Formula  Symmetry  Theory  Result
Hg2CdS3  Cm  Stillinger-Weber (force field)  volume of the conventional unit cell (24 atoms) 600.8 Å³; volume per atom 25.03 Å³
AlLuO3  R3c  PET-OMat-S (machine-learned potential)  volume of the conventional unit cell (hexagonal axes, Z = 6) 309.7 Å³; volume per atom 10.32 Å³
YTe2  Immm  r2SCAN+rVV10  volume of the conventional unit cell 364.6 Å³; number of formula units Z 4
AlAgGeS4  I-4  PET-OMAD-S (machine-learned potential)  volume of the conventional unit cell 305.8 Å³; number of formula units Z 2